First-principles data

With r2SCAN+rVV10, we obtain for 2H-CrS2 (space group P6_3/mmc) an electron density of states mass of 11 m_e, an effective density of conduction states at 300 K of 8.9e+20 per cm³, a distance to the next conduction band of its spin of 0.00 eV, a hole mass of 5.6 m_e, a hole density of states mass of 8.9 m_e and an effective density of valence states at 300 K of 6.7e+20 per cm³.